DFT results

DFT-r2SCAN gives orthorhombic DyAlGe in Cmcm (remark: metallic, and in good metals electrons carry most of the heat) a PBEsol Wiedemann-Franz electronic thermal conductivity κel at 300 K of 37 W/(m·K), a K/G of 1.43, a longitudinal wave velocity of 4.91 km s⁻¹, a transverse sound velocity of 2.95 km s⁻¹, a vm of 3.27 km s⁻¹, a T_Debye of 358 K and an amorphous limit of the lattice thermal conductivity of 0.81 W/(m·K).
DFT-r2SCAN predicts that cubic CoPt3 in Pm-3m (at T = 300 K) (remark: metallic, and in good metals electrons carry most of the heat; the lattice part leaves out scattering by electrons, so may be too high) has a PBEsol Wiedemann-Franz electronic thermal conductivity κel at 300 K of 95 W/(m·K), a κph of 5.7 W/(m·K), a lattice thermal conductivity κ_pure of isotopically pure material of 5.8 W/(m·K), a phonon thermal conductivity κph in grains of size 100 nm of 4.1 W/(m·K), a lattice heat diffusivity of 2.1 mm²/s, a constant-volume volumetric heat capacity ρc_v of 2.75 MJ/(m³ K) and a specific-heat-weighted anharmonic phonon linewidth in percent of frequency of 1.7.
DFT-r2SCAN predicts that tetragonal LaCoIn5 in P4/mmm (remark: metallic, and in good metals electrons carry most of the heat) has an electronic thermal conductivity κe at 300 K estimated using the Wiedemann-Franz law of 48 W/(m·K), a K/G of 1.71, a longitudinal wave velocity of 3.82 km s⁻¹, a transverse sound velocity of 2.19 km s⁻¹, a vm of 2.43 km s⁻¹, a T_Debye of 253 K and an amorphous limit of the lattice thermal conductivity of 0.56 W/(m·K).
DFT-r2SCAN gives orthorhombic TiZnInGa in Pmmm (remark: metallic, and in good metals electrons carry most of the heat) an electronic thermal conductivity κe at 300 K estimated using the Wiedemann-Franz law of 76 W/(m·K), a K/G of 1.65, a longitudinal wave velocity of 5.04 km s⁻¹, a transverse sound velocity of 2.92 km s⁻¹, a vm of 3.24 km s⁻¹, a T_Debye of 377 K and an amorphous limit of the lattice thermal conductivity of 0.93 W/(m·K).
DFT-r2SCAN gives hexagonal MgCuGa in P-62m (remark: metallic, and in good metals electrons carry most of the heat) an electronic thermal conductivity κe at 300 K estimated using the Wiedemann-Franz law of 61 W/(m·K), a K/G of 1.90, a longitudinal wave velocity of 4.97 km s⁻¹, a transverse sound velocity of 2.76 km s⁻¹, a vm of 3.08 km s⁻¹, a T_Debye of 368 K and an amorphous limit of the lattice thermal conductivity of 0.94 W/(m·K).
DFT-r2SCAN gives hexagonal V4GaAlN2 in P-6m2 (remark: metallic, and in good metals electrons carry most of the heat) an electronic thermal conductivity κe at 300 K estimated using the Wiedemann-Franz law of 25 W/(m·K), a K/G of 1.30, a longitudinal wave velocity of 7.48 km s⁻¹, a transverse sound velocity of 4.61 km s⁻¹, a vm of 5.08 km s⁻¹, a T_Debye of 668 K and an amorphous limit of the lattice thermal conductivity of 1.8 W/(m·K).